Computed values

Calculations on hole carriers in Pb₃ZrTi₂O₉ (Pmm2) with r2SCAN with spin–orbit coupling yield a S (900 K, doping 1e+18 cm⁻³) of 640 μV/K, a S (900 K, doping 1e+19 cm⁻³) of 442 μV/K, a S (900 K, doping 1e+20 cm⁻³) of 249 μV/K and a S (900 K, doping 1e+21 cm⁻³) of 88 μV/K.

With r2SCAN with spin–orbit coupling, we obtain for hole carriers in quartz-type boron phosphate (P3₁21) a S (900 K, doping 1e+18 cm⁻³) of 876 μV/K, a S (900 K, doping 1e+19 cm⁻³) of 677 μV/K, a S (900 K, doping 1e+20 cm⁻³) of 479 μV/K and a S (900 K, doping 1e+21 cm⁻³) of 281 μV/K.

With HSE06 with spin–orbit coupling, we obtain for hole carriers in K₂NiAs₂ (Cmcm) a S (900 K, doping 1e+18 cm⁻³) of 706 μV/K, a S (900 K, doping 1e+19 cm⁻³) of 553 μV/K, a S (900 K, doping 1e+20 cm⁻³) of 354 μV/K and a S (900 K, doping 1e+21 cm⁻³) of 150 μV/K.

With r2SCAN with spin–orbit coupling, we obtain for conduction electrons in BaScS₂F (P4/mmm) a S (900 K, doping 1e+18 cm⁻³) of -584 μV/K, a S (900 K, doping 1e+19 cm⁻³) of -387 μV/K, a S (900 K, doping 1e+20 cm⁻³) of -201 μV/K and a S (900 K, doping 1e+21 cm⁻³) of -68 μV/K.

Calculations on hole carriers in Ca₂MgMoO₆ (P2₁/c) with r2SCAN with spin–orbit coupling (remark: The holes are so heavy that they may hop rather than move in bands, which the calculation assumes) yield a S (900 K, doping 1e+18 cm⁻³) of 944 μV/K, a S (900 K, doping 1e+19 cm⁻³) of 746 μV/K, a S (900 K, doping 1e+20 cm⁻³) of 548 μV/K and a S (900 K, doping 1e+21 cm⁻³) of 351 μV/K.

Calculations on hole carriers in Ca₄TiN₄ (P1̄) with HSE06 with spin–orbit coupling yield a S (900 K, doping 1e+18 cm⁻³) of 777 μV/K, a S (900 K, doping 1e+19 cm⁻³) of 579 μV/K, a S (900 K, doping 1e+20 cm⁻³) of 381 μV/K and a S (900 K, doping 1e+21 cm⁻³) of 193 μV/K.

Calculations on conduction electrons in WO₂Cl₂ (tungsten dichloride dioxide) (Pmc2₁) with HSE06 with spin–orbit coupling yield a S (900 K, doping 1e+18 cm⁻³) of -630 μV/K, a S (900 K, doping 1e+19 cm⁻³) of -431 μV/K, a S (900 K, doping 1e+20 cm⁻³) of -235 μV/K and a S (900 K, doping 1e+21 cm⁻³) of -83 μV/K.

Calculations on conduction electrons in Mg₂InTaO₆ (R3) with r2SCAN with spin–orbit coupling yield a S (900 K, doping 1e+18 cm⁻³) of -755 μV/K, a S (900 K, doping 1e+19 cm⁻³) of -556 μV/K, a S (900 K, doping 1e+20 cm⁻³) of -359 μV/K and a S (900 K, doping 1e+21 cm⁻³) of -169 μV/K.

With HSE06 with spin–orbit coupling, we obtain for hole carriers in BaGa₂Te₄ (Cccm) a S (900 K, doping 1e+18 cm⁻³) of 602 μV/K, a S (900 K, doping 1e+19 cm⁻³) of 460 μV/K, a S (900 K, doping 1e+20 cm⁻³) of 269 μV/K and a S (900 K, doping 1e+21 cm⁻³) of 103 μV/K.

Calculations on conduction electrons in NaSbP₂S₆ (P2₁) with r2SCAN with spin–orbit coupling yield a S (900 K, doping 1e+18 cm⁻³) of -724 μV/K, a S (900 K, doping 1e+19 cm⁻³) of -526 μV/K, a S (900 K, doping 1e+20 cm⁻³) of -328 μV/K and a S (900 K, doping 1e+21 cm⁻³) of -130 μV/K.

Calculations on electrons in Sr2V2O7 (C2/m) with HSE06 with spin–orbit coupling yield a S (900 K, doping 1e+18 cm⁻³) of -825 μV/K, a S (900 K, doping 1e+19 cm⁻³) of -627 μV/K, a S (900 K, doping 1e+20 cm⁻³) of -429 μV/K and a S (900 K, doping 1e+21 cm⁻³) of -231 μV/K.

With r2SCAN with spin–orbit coupling, we obtain for hole carriers in SeS (selenium monosulfide) (C2) a S (900 K, doping 1e+18 cm⁻³) of 714 μV/K, a S (900 K, doping 1e+19 cm⁻³) of 517 μV/K, a S (900 K, doping 1e+20 cm⁻³) of 322 μV/K and a S (900 K, doping 1e+21 cm⁻³) of 152 μV/K.

With r2SCAN with spin–orbit coupling, we obtain for hole carriers in SrB₄O₇ (strontium tetraborate) (Pmn2₁) (remark: The holes are so heavy that they may hop rather than move in bands, which the calculation assumes) a S (900 K, doping 1e+18 cm⁻³) of 850 μV/K, a S (900 K, doping 1e+19 cm⁻³) of 652 μV/K, a S (900 K, doping 1e+20 cm⁻³) of 453 μV/K and a S (900 K, doping 1e+21 cm⁻³) of 255 μV/K.

With HSE06 with spin–orbit coupling, we obtain for electrons in Ba3Te2Se (Immm) a S (900 K, doping 1e+18 cm⁻³) of -630 μV/K, a S (900 K, doping 1e+19 cm⁻³) of -432 μV/K, a S (900 K, doping 1e+20 cm⁻³) of -239 μV/K and a S (900 K, doping 1e+21 cm⁻³) of -86 μV/K.

Calculations on hole carriers in Sr₂Al₂SiO₇ (P2₁) with r2SCAN with spin–orbit coupling (remark: The holes are so heavy that they may hop rather than move in bands, which the calculation assumes) yield a S (900 K, doping 1e+18 cm⁻³) of 816 μV/K, a S (900 K, doping 1e+19 cm⁻³) of 618 μV/K, a S (900 K, doping 1e+20 cm⁻³) of 419 μV/K and a S (900 K, doping 1e+21 cm⁻³) of 219 μV/K.

Calculations on conduction electrons in matlockite-type strontium fluorobromide with HSE06 with spin–orbit coupling yield a S (900 K, doping 1e+18 cm⁻³) of -584 μV/K, a S (900 K, doping 1e+19 cm⁻³) of -387 μV/K, a S (900 K, doping 1e+20 cm⁻³) of -200 μV/K and a S (900 K, doping 1e+21 cm⁻³) of -62 μV/K.

With HSE06 with spin–orbit coupling, we obtain for holes in WO(P2O7) (C2/m) (remark: The holes are so heavy that they may hop rather than move in bands, which the calculation assumes) a S (900 K, doping 1e+18 cm⁻³) of 778 μV/K, a S (900 K, doping 1e+19 cm⁻³) of 579 μV/K, a S (900 K, doping 1e+20 cm⁻³) of 380 μV/K and a S (900 K, doping 1e+21 cm⁻³) of 175 μV/K.

Calculations on hole carriers in MoO₃ (molybdenum trioxide) (Pc) with r2SCAN with spin–orbit coupling yield a S (900 K, doping 1e+18 cm⁻³) of 870 μV/K, a S (900 K, doping 1e+19 cm⁻³) of 672 μV/K, a S (900 K, doping 1e+20 cm⁻³) of 474 μV/K and a S (900 K, doping 1e+21 cm⁻³) of 276 μV/K.

Calculations on electrons in Ba4Ti3O10 (I4/mmm) with r2SCAN with spin–orbit coupling yield a S (900 K, doping 1e+18 cm⁻³) of -648 μV/K, a S (900 K, doping 1e+19 cm⁻³) of -450 μV/K, a S (900 K, doping 1e+20 cm⁻³) of -254 μV/K and a S (900 K, doping 1e+21 cm⁻³) of -96 μV/K.

With r2SCAN with spin–orbit coupling, we obtain for conduction electrons in L12 LuAl₃ (remark: The undoped crystal's own electrons and holes change the coefficient by 10 μV/K or more up to 10²¹ per cm³ at 300 K, up to 10²¹ at 600 K and up to 10²¹ at 900 K, and the second set's often at heavier doping and lower temperature too. Those values, of which some even have their sign reversed, hang on the overlap, and on giving electrons and holes the same relaxation time. r2SCAN can close a real gap. HSE06 gives these bands no gap) a S (900 K, doping 1e+18 cm⁻³) of 0 μV/K, a S (900 K, doping 1e+19 cm⁻³) of 0 μV/K, a S (900 K, doping 1e+20 cm⁻³) of 0 μV/K and a S (900 K, doping 1e+21 cm⁻³) of 0 μV/K.

Calculations on conduction electrons in rock-salt sodium fluoride with r2SCAN with spin–orbit coupling yield a S (900 K, doping 1e+18 cm⁻³) of -564 μV/K, a S (900 K, doping 1e+19 cm⁻³) of -367 μV/K and a S (900 K, doping 1e+20 cm⁻³) of -180 μV/K.

With r2SCAN with spin–orbit coupling, we obtain for hole carriers in vacancy-ordered double perovskite rubidium hexaiodoplatinate (remark: The undoped crystal's own electrons and holes change the coefficient by 10 μV/K or more up to 10¹⁹ per cm³ at 600 K and up to 10²⁰ at 900 K, and the second set's often at heavier doping and lower temperature too. Those values, of which some even have their sign reversed, hang on the gap, and on giving electrons and holes the same relaxation time. r2SCAN usually makes a gap too narrow. HSE06 gives these bands a gap of 0.91 eV) a S (900 K, doping 1e+18 cm⁻³) of -159 μV/K, a S (900 K, doping 1e+19 cm⁻³) of -81 μV/K, a S (900 K, doping 1e+20 cm⁻³) of 279 μV/K and a S (900 K, doping 1e+21 cm⁻³) of 161 μV/K.

Calculations on conduction electrons in RuP₃ (P1̄) with r2SCAN with spin–orbit coupling (remark: The undoped crystal's own electrons and holes change the coefficient by 10 μV/K or more up to 10¹⁸ per cm³ at 900 K, and the second set's often at heavier doping and lower temperature too. Those values hang on the gap, and on giving electrons and holes the same relaxation time. r2SCAN usually makes a gap too narrow. HSE06 gives these bands a gap of 1.91 eV) yield a S (900 K, doping 1e+18 cm⁻³) of -648 μV/K, a S (900 K, doping 1e+19 cm⁻³) of -502 μV/K, a S (900 K, doping 1e+20 cm⁻³) of -307 μV/K and a S (900 K, doping 1e+21 cm⁻³) of -127 μV/K.

Calculations on hole carriers in HgSnS (Cmcm) with r2SCAN with spin–orbit coupling (remark: The undoped crystal's own electrons and holes change the coefficient by 10 μV/K or more up to 10²⁰ per cm³ at 300 K, up to 10²⁰ at 600 K and up to 10²⁰ at 900 K, and the second set's often at heavier doping and lower temperature too. Those values, of which some even have their sign reversed, hang on the overlap, and on giving electrons and holes the same relaxation time. r2SCAN can close a real gap. HSE06 gives these bands no gap) yield a S (900 K, doping 1e+18 cm⁻³) of -12 μV/K, a S (900 K, doping 1e+19 cm⁻³) of -11 μV/K, a S (900 K, doping 1e+20 cm⁻³) of -1 μV/K and a S (900 K, doping 1e+21 cm⁻³) of 46 μV/K.

Calculations on electrons in WMoSe4 (P-6m2) with r2SCAN with spin–orbit coupling (remark: The undoped crystal's own electrons and holes change the coefficient by 10 μV/K or more up to 10¹⁸ per cm³ at 900 K, and the second set's often at heavier doping and lower temperature too. Those values hang on the gap, and on giving electrons and holes the same relaxation time. r2SCAN usually makes a gap too narrow. HSE06 gives these bands a gap of 1.27 eV) yield a S (900 K, doping 1e+18 cm⁻³) of -469 μV/K, a S (900 K, doping 1e+19 cm⁻³) of -543 μV/K, a S (900 K, doping 1e+20 cm⁻³) of -351 μV/K and a S (900 K, doping 1e+21 cm⁻³) of -161 μV/K.

With r2SCAN with spin–orbit coupling, we obtain for hole carriers in Ga₃AlP₄ (I4̄2m) a S (900 K, doping 1e+18 cm⁻³) of 694 μV/K, a S (900 K, doping 1e+19 cm⁻³) of 496 μV/K, a S (900 K, doping 1e+20 cm⁻³) of 301 μV/K and a S (900 K, doping 1e+21 cm⁻³) of 125 μV/K.

Calculations on hole carriers in Sc₂GeSe₄ (Fd3̄m) with r2SCAN with spin–orbit coupling (remark: The undoped crystal's own electrons and holes change the coefficient by 10 μV/K or more up to 10¹⁸ per cm³ at 600 K and up to 10¹⁹ at 900 K, and the second set's often at heavier doping and lower temperature too. Those values hang on the gap, and on giving electrons and holes the same relaxation time. r2SCAN usually makes a gap too narrow. HSE06 gives these bands a gap of 1.19 eV) yield a S (900 K, doping 1e+18 cm⁻³) of 223 μV/K, a S (900 K, doping 1e+19 cm⁻³) of 467 μV/K, a S (900 K, doping 1e+20 cm⁻³) of 341 μV/K and a S (900 K, doping 1e+21 cm⁻³) of 147 μV/K.

With r2SCAN with spin–orbit coupling, we obtain for conduction electrons in GaVO₄ (gallium vanadate) (Cmcm) a S (900 K, doping 1e+18 cm⁻³) of -892 μV/K, a S (900 K, doping 1e+19 cm⁻³) of -693 μV/K, a S (900 K, doping 1e+20 cm⁻³) of -495 μV/K and a S (900 K, doping 1e+21 cm⁻³) of -295 μV/K.

Calculations on hole carriers in SrAs (P6̄2m) with HSE06 with spin–orbit coupling yield a S (900 K, doping 1e+18 cm⁻³) of -128 μV/K, a S (900 K, doping 1e+19 cm⁻³) of 323 μV/K, a S (900 K, doping 1e+20 cm⁻³) of 214 μV/K and a S (900 K, doping 1e+21 cm⁻³) of 80 μV/K.

With r2SCAN with spin–orbit coupling, we obtain for hole carriers in SrRh₂Ge₂ (I4/mmm) (remark: The undoped crystal's own electrons and holes change the coefficient by 10 μV/K or more up to 10²¹ per cm³ at 300 K, up to 10²¹ at 600 K and up to 10²¹ at 900 K, and the second set's often at heavier doping and lower temperature too. Those values, of which some even have their sign reversed, hang on the overlap, and on giving electrons and holes the same relaxation time) a S (900 K, doping 1e+18 cm⁻³) of -2 μV/K, a S (900 K, doping 1e+19 cm⁻³) of -2 μV/K, a S (900 K, doping 1e+20 cm⁻³) of -2 μV/K and a S (900 K, doping 1e+21 cm⁻³) of -2 μV/K.

Calculations on electrons in AgAlO2 (Pna21) with r2SCAN with spin–orbit coupling yield a S (900 K, doping 1e+18 cm⁻³) of -515 μV/K, a S (900 K, doping 1e+19 cm⁻³) of -321 μV/K and a S (900 K, doping 1e+20 cm⁻³) of -143 μV/K.

Calculations on electrons in SrYAgTe2Se (Cmcm) with HSE06 with spin–orbit coupling yield a S (900 K, doping 1e+18 cm⁻³) of -579 μV/K, a S (900 K, doping 1e+19 cm⁻³) of -383 μV/K, a S (900 K, doping 1e+20 cm⁻³) of -198 μV/K and a S (900 K, doping 1e+21 cm⁻³) of -67 μV/K.